Calculated properties

Calculations on La3CuGeS7 [P63, #173] with DFT (r2SCAN) yield a largest Pockels coefficient of 0.77 pm/V, a largest n3r of 13.2 pm/V and a largest n3r over the permittivity along the field of 0.85 pm/V.
With DFT (r2SCAN), we obtain for Zn4Si2O7(OH)2·H2O [Imm2, #44] a largest Pockels coefficient of 0.88 pm/V, a largest n3r of 3.85 pm/V and a largest n3r over the permittivity along the field of 0.71 pm/V.
Calculations on PdSi3P4 [I-42m] with DFT (r2SCAN) yield a largest Pockels coefficient of 0.49 pm/V, a largest n3r of 33.3 pm/V and a largest n3r over the permittivity along the field of 1.69 pm/V.
With r2SCAN and r2SCAN+rVV10, we obtain for W3MoSe2S6 [P-6m2, #187] a largest Pockels coefficient of 0.17 pm/V, a largest n3r of 8.92 pm/V and a largest n3r over the permittivity along the field of 0.64 pm/V.
With r2SCAN and r2SCAN+rVV10, we obtain for cesium tetraphenylborate [I-42m, #121] a largest Pockels coefficient of 0.67 pm/V, a largest n3r of 2.95 pm/V and a largest n3r over the permittivity along the field of 1.02 pm/V.
Calculations on La3CdAlS7 [P63, #173] with DFT (r2SCAN) yield a largest Pockels coefficient of 2.10 pm/V, a largest n3r of 33.6 pm/V and a largest n3r over the permittivity along the field of 1.55 pm/V.
Calculations on ordered In0.75Al0.25N [Cm, #8] with DFT (r2SCAN) yield a largest Pockels coefficient of 3.70 pm/V, a largest n3r of 64.9 pm/V and a largest n3r over the permittivity along the field of 5.51 pm/V.
With DFT (r2SCAN), we obtain for BiTa7O19 [P6322, #182] a largest Pockels coefficient of 1.12 pm/V, a largest n3r of 14.5 pm/V and a largest n3r over the permittivity along the field of 0.34 pm/V.
With DFT (r2SCAN), we obtain for luzonite Ga3AlAs4 [P-43m] a largest Pockels coefficient of 2.25 pm/V, a largest n3r of 77.6 pm/V, a largest n3r over the permittivity along the field of 6.16 pm/V and a refractive index of 3.257.
With DFT (r2SCAN), we obtain for ZnGa2TeS3 [P1, #1] a largest Pockels coefficient of 5.40 pm/V, a largest n3r of 85.3 pm/V and a largest n3r over the permittivity along the field of 8.70 pm/V.
Calculations on La3GaO6 [Cmc21] with DFT (r2SCAN) yield a largest Pockels coefficient of 1.75 pm/V, a largest n3r of 14.2 pm/V and a largest n3r over the permittivity along the field of 0.79 pm/V.
Calculations on ordered Mg0.25Cd0.75Te [Amm2, #38] with r2SCAN and r2SCAN+rVV10 yield a largest Pockels coefficient of 5.44 pm/V, a largest n3r of 95.1 pm/V and a largest n3r over the permittivity along the field of 10.0 pm/V.
With DFT (r2SCAN), we obtain for HfSnSi2O7 [C2] a largest Pockels coefficient of 15.9 pm/V, a largest n3r of 118 pm/V and a largest n3r over the permittivity along the field of 3.50 pm/V.
Calculations on Bi2Cu2O2SeS [P4mm, #99] with DFT (r2SCAN) yield a largest Pockels coefficient of 4.65 pm/V, a largest n3r of 163 pm/V and a largest n3r over the permittivity along the field of 4.34 pm/V.
With DFT (r2SCAN), we obtain for half-Heusler hafnium nickel tin a largest Pockels coefficient of 1.22 pm/V, a largest n3r of 96.9 pm/V, a largest n3r over the permittivity along the field of 4.12 pm/V and a refractive index of 4.294.
Calculations on CaIn2SnO6 [R3, #146] with DFT (r2SCAN) yield a largest Pockels coefficient of 0.74 pm/V, a largest n3r of 6.06 pm/V and a largest n3r over the permittivity along the field of 0.53 pm/V.
With DFT (r2SCAN), we obtain for Y3AlO6 [Cmc21, #36] a largest Pockels coefficient of 1.05 pm/V, a largest n3r of 7.30 pm/V and a largest n3r over the permittivity along the field of 0.56 pm/V.
With r2SCAN and r2SCAN+rVV10, we obtain for BaAu2SnS4 [C2221, #20] a largest Pockels coefficient of 2.29 pm/V, a largest n3r of 40.8 pm/V and a largest n3r over the permittivity along the field of 3.42 pm/V.